Compound; Space group; Method; Hole DOS effective mass (G0W0) [m0]
MgTe₅Zn₄; P3m1; G₀W₀@r2SCAN, with spin-orbit coupling where it matters, at 300 K; 0.50